Computed values

tetragonal CsRbSe (space group P4₂/mmc); PET-OMat-S (machine-learned potential); volume of the unit cell (6 atoms): 289.8 Å³
GeAlSbSe (space group P3m1); rev-vdW-DF2; conventional cell volume (4 atoms): 111.0 Å³
tetragonal KNaGa₂O₄ (space group I4̄); hybrid DFT (HSE06); conventional cell volume (16 atoms): 227.4 Å³; volume per atom: 14.21 Å³
lonsdaleite germanium; GFN1-xTB (tight binding); cell volume: 97.33 Å³; number of atoms in the cell: 4
hexagonal cerium(III) carbonate fluoride (space group P6̄2m); DFT (r2SCAN); unit-cell volume (Z = 3): 219.2 Å³
BeCu3S4 (space group P-43m); AM05; unit-cell volume: 129.8 Å³; number of atoms in the cell: 8; volume per atom: 16.22 Å³
tetragonal LaMg₄Ag₂ (space group I4/mmm); DFT (r2SCAN); unit cell volume (14 atoms): 310.0 Å³
orthorhombic Ta₃V₂W (space group Cmmm); hybrid DFT (HSE06); volume of the unit cell (12 atoms): 192.9 Å³